Calculated properties

1. trigonal Ba₂CuNi₂ (P3̄m1): r2SCAN ρ × λ 23.5 10⁻¹⁶ Ω m², ρ × λ (best axis) 21.2 10⁻¹⁶ Ω m², ρλ along the worst axis 30.1 10⁻¹⁶ Ω m², current spin polarization (I_maj − I_min)/(I_maj + I_min) 0.00 %
2. hexagonal Ga₂Mg₃Y (P6/mmm): r2SCAN ρ × λ 12.6 10⁻¹⁶ Ω m², ρ × λ (best axis) 11.9 10⁻¹⁶ Ω m², ρλ along the worst axis 14.1 10⁻¹⁶ Ω m², current spin polarization (I_maj − I_min)/(I_maj + I_min) 0.00 %